DFT results

With DFT (r2SCAN), we obtain for O7P2Te (P-1) an electron Frohlich coupling of 3.91, an electron polaron binding of 280 meV, an electron polaron mass of 3.7 m_e, a hole Frohlich coupling of 6.39 and a mean longitudinal polar phonon of 67 meV.
With r2SCAN+rVV10, we obtain for MnPd(110) [P4/mmm] on top of MoO3(100) [Pnma] a shortest distance across of 1.94 Å and an interface dipole of -2.42 eV.